Computed values

With r2SCAN, we obtain for BaMnAsF in P4/nmm a 5p-projected electron count per Ba site in the occupied bands of 6.0, a mean energy of the filled barium 5p states measured from the valence band edge of -13.14 eV, a 3d-projected electron count per Mn site in the occupied bands of 5.5, a mean energy of the filled manganese 3d states measured from the valence band edge of -2.90 eV, a 4s-projected electron count per As site in the occupied bands of 1.7 and a mean energy of the filled arsenic 4s states measured from the valence band edge of -10.43 eV.

With r2SCAN+rVV10, we obtain for C8H12N8O5 in P-1 a 2p-projected electron count per N site in the occupied bands of 3.9 and a mean energy of the filled nitrogen 2p states measured from the valence band edge of -4.82 eV.

With r2SCAN, we obtain for barium gallate in P6_322 a 5p-projected electron count per Ba site in the occupied bands of 5.9, a mean energy of the filled barium 5p states measured from the valence band edge of -10.38 eV, a 4s-projected electron count per Ga site in the occupied bands of 0.5, a mean energy of the filled gallium 4s states measured from the valence band edge of -5.02 eV, a 4p-projected electron count per Ga site in the occupied bands of 0.9 and a mean energy of the filled gallium 4p states measured from the valence band edge of -2.85 eV.

With r2SCAN, we obtain for Mn4AuGaN2 in P-6m2 a 4p-projected electron count per Ga site in the occupied bands of 2.4, a Ga 4p-band center vs. E_F (occupied states) of -3.75 eV, a 2p-projected electron count per N site in the occupied bands of 4.4 and a N 2p-band center vs. E_F (occupied states) of -5.33 eV.

Calculations on ScGa2Sn in P4/mmm with r2SCAN yield a 3d-projected electron count per Sc site in the occupied bands of 2.0, a Sc 3d-band center vs. E_F (occupied states) of -2.29 eV, a 4s-projected electron count per Ga site in the occupied bands of 1.3, a Ga 4s-band center vs. E_F (occupied states) of -5.97 eV, a 4p-projected electron count per Ga site in the occupied bands of 2.1 and a Ga 4p-band center vs. E_F (occupied states) of -3.84 eV.

Calculations on CrSiO3 in C2/c with r2SCAN+U yield a 3d-projected electron count per Cr site in the occupied bands of 4.4, a mean energy of the filled chromium 3d states measured from the valence band edge of -2.31 eV, a 3p-projected electron count per Si site in the occupied bands of 0.9, a mean energy of the filled silicon 3p states measured from the valence band edge of -7.98 eV, a 2p-projected electron count per O site in the occupied bands of 5.1 and a mean energy of the filled oxygen 2p states measured from the valence band edge of -6.26 eV.

With r2SCAN+rVV10, we obtain for AlPSe4 in P222 a 3p-projected electron count per Al site in the occupied bands of 1.7, a 3p-projected electron count per P site in the occupied bands of 2.9, a 4p-projected electron count per Se site in the occupied bands of 4.4 and a mean energy of the filled selenium 4p states measured from the valence band edge of -2.46 eV.

Calculations on Ba2InBiAs in P2_1/m with r2SCAN+rVV10 yield a 5p-projected electron count per Ba site in the occupied bands of 6.0, a Ba 5p-band center vs. E_F (occupied states) of -14.00 eV, a 5s-projected electron count per In site in the occupied bands of 1.3, an In 5s-band center vs. E_F (occupied states) of -5.89 eV, a 5p-projected electron count per In site in the occupied bands of 2.2 and a 6s-projected electron count per Bi site in the occupied bands of 1.7.

Calculations on Ba6Au5Sb in Immm with r2SCAN yield a 5p-projected electron count per Sb site in the occupied bands of 4.8 and a Sb 5p-band center vs. E_F (occupied states) of -1.80 eV.

Calculations on Rb3RuO5 in P3_121 with r2SCAN yield a 4p-projected electron count per Rb site in the occupied bands of 5.9, a mean energy of the filled rubidium 4p states measured from the valence band edge of -10.36 eV, a 4d-projected electron count per Ru site in the occupied bands of 5.3, a mean energy of the filled ruthenium 4d states measured from the valence band edge of -5.99 eV, a 2p-projected electron count per O site in the occupied bands of 4.9 and a mean energy of the filled oxygen 2p states measured from the valence band edge of -2.94 eV.

Calculations on GdY2PdPt2In3 in Amm2 with r2SCAN yield a 5p-projected electron count per In site in the occupied bands of 2.2 and an In 5p-band center vs. E_F (occupied states) of -2.52 eV.

With r2SCAN, we obtain for Hf3GeAs2 in Immm a 4s-projected electron count per As site in the occupied bands of 1.5, an As 4s-band center vs. E_F (occupied states) of -12.34 eV, a 4p-projected electron count per As site in the occupied bands of 3.8 and an As 4p-band center vs. E_F (occupied states) of -4.34 eV.